First-principles data

## (110) Cs$_2$TcBr$_6$ surface (space group #225), 14.8 Å film
r2SCAN+SOC results
density of states within about 0.2 eV of the Fermi energy: 1.369 states/eV per atom

## (100) SrPt$_2$ZnGe surface (space group #119), 8.7 Å film
HSE06 results
remark: doubtful
density of states within about 0.2 eV of the Fermi energy: 0.337 states/eV per atom

## Mg$_{30}$ZnCrO$_{32}$ (space group #123)
r2SCAN+U results
magnetic moment per atom: 0.06 μB per atom

## C$_9$H$_{10}$O$_4$ (space group #1)
r2SCAN+rVV10 results
hole effective mass along the a axis: 1.7 m_0
hole eff. mass (14° from [011]): 31 m_0

## Cu2NiO4 (space group C2/c)
r2SCAN+U results
shear modulus: 63 GPa
Young's modulus: 166 GPa

## Ta$_2$V$_3$Rh (space group #194)
r2SCAN results
elastic tensor component C$_{11}$: 347 GPa
elastic tensor component C$_{12}$: 162 GPa
elastic tensor component C$_{13}$: 168 GPa
elastic tensor component C$_{33}$: 387 GPa
elastic tensor component C$_{44}$: 94.3 GPa

## MnPd$_2$Zn (space group #139)
r2SCAN results
Re(ε) at 633 nm: -4.3
imaginary part of the dielectric function at 633 nm: 28

## InTa$_3$Se$_6$ (space group #193)
r2SCAN+rVV10 results
plasma frequency: 2.72 eV
rms Fermi velocity ⟨v_F²⟩^(1/2): 3.80 ×10⁵ m/s
electrical resistivity times electron MFP: 26.1 ×10⁻¹⁶ Ω m²
smallest principal plasma frequency: 1.89 eV
maximum plasma frequency: 3.06 eV
resistivity scaling figure of merit ρλ for the best axis: 19.1 ×10⁻¹⁶ Ω m²

## TaSe$_2$ (tantalum diselenide), two-dimensional (2D) nanosheet
r2SCAN+rVV10 results
work function φ: 4.76 eV

## CrVO$_4$ (chromium vanadate) (space group #31), gap: HSE06, wavelength: 193, thickness: 500
r2SCAN+U with independent particles and HSE06's gap results
polarization anisotropy of the absorption onset: 0.18 eV
α at λ = 193 nm: 84.82 per μm
maximum theoretical power conversion efficiency (PCE) of a solar absorber layer 500 nm thick: 18.7 %
ε$_∞$ (IPA): 7.61

## MoCr$_2$Si$_6$ (space group #21)
r2SCAN with spin–orbit coupling results
remark: The undoped crystal's own electrons and holes change the coefficient by 10 μV/K or more up to 10¹⁹ per cm³ at 600 K and up to 10²⁰ at 900 K, and the second set's often at heavier doping and lower temperature too. Those values hang on the gap, and on giving electrons and holes the same relaxation time. HSE06 gives these bands a gap of 1.10 eV
300 K thermoelectric power (TEP) without doping: -27 μV K⁻¹
600 K thermoelectric power (TEP) without doping: 36 μV K⁻¹
900 K thermoelectric power (TEP) without doping: 82 μV K⁻¹

## (201) PdAu$_4$ surface (space group #12), PdAu$_4$-terminated, with PdAu$_4$ beneath
r2SCAN results
work function φ: 5.20 eV

## Tl2PbCrCl6 (space group P-1)
r2SCAN+U+rVV10 results
electric field gradient (EFG) V$_{zz}$ at thallium nuclei: 2.73 ×10²¹ V/m²
EFG asymmetry (Tl): 0.95
electric field gradient (EFG) V$_{zz}$ at lead nuclei: -11.3 ×10²¹ V/m²
EFG asymmetry (Pb): 0.17
electric field gradient (EFG) V$_{zz}$ at chromium nuclei: -6.92 ×10²¹ V/m²
EFG asymmetry (Cr): 0.04

## Cu$_3$AsSe$_4$ (space group #121)
r2SCAN results
C$_{abs}$/V of a small sphere in water (400–700 nm): 14 μm²/μm³
C$_{abs}$/V of a small sphere in water (700–1350 nm): 8.7 μm²/μm³

## IrPdPt$_3$ (space group #2)
r2SCAN results
ρλ product along the least favorable axis: 8.94 ×10⁻¹⁶ Ω m²

## Rh$_3$Zn$_2$ (space group #123)
r2SCAN results
mean ε2 over 800–2500 nm (interband only, no Drude term): 62

## (112) YbCuGa$_3$ surface (space group #12), Cu-terminated, with Ga beneath
r2SCAN results
direction-averaged surface stress (tensile positive): 1.5 N/m

## Na3Mn2BiO6 (space group C2), +2.25% biaxial strain in the (001) plane
r2SCAN results
cell length a: 5.926 Å
lattice parameter b: 9.539 Å
cell length c: 5.791 Å
ρ: 5.317 g/cm^3
average nearest-neighbor distance: 2.078 Å
shortest O–neighbor distance in the first coordination shell: 1.934 Å

## (111) L21 ThAu$_2$In surface
r2SCAN results
γ$_{surf}$: 1.04 J/m2

## C (space group Fd-3m), +1.2% uniaxial strain along [111]
PBEsol results
min. optical phonon freq. at Γ (imag. as negative): 1270 cm^-1
one-third of the trace of the high-frequency dielectric tensor: 5.815
direction-averaged n(0): 2.412
n$_e$ − n$_o$: 0.031
measured: unstrained C (diamond, Fd-3m): electronic permittivity 5.66 (square of refractive index), refractive index 2.4 (visible); unstrained C (graphite, P63/mmc): size of the birefringence 0.5 (single crystal)

## BaGa4O7 (space group Pmn21), Mg on Ga's site, site 4b at 0.25 0.19 0.48
r2SCAN with HSE06 band edges results
ZPL of the conduction-band-to-defect transition (initial charge state 0): 3.45 eV
relaxation energy E$_{rel}$ (electron capture, initial charge 0): 1.14 eV
mean phonon energy E$_{ph}$ for capture of an electron by the 0 charge state: 48 meV
lower-bound estimate of the Huang–Rhys parameter S for electron trapping in charge state 0: 23.8
classical nonradiative multiphonon (NMP) barrier for electron capture in charge state 0: 1.18 eV
photoluminescence peak energy for radiative recombination of a conduction-band electron with the defect in charge state 0: 2.32 eV

## Ag5SeF4 (space group I4/m)
r2SCAN results
ΔE$_f$: -0.97 eV per atom

## Ga$_2$Ge$_2$S$_7$ (space group #44)
r2SCAN+rVV10 results
ρ: 3.52 g/cm^3
energy above the lowest-energy combination of other phases: 19 meV atom⁻¹
E$_{coh}$ per atom: 3.82 eV per atom

## CrMn$_6$Al$_5$ (space group #65)
r2SCAN results
magnetic moment per atom: 0.00 μB per atom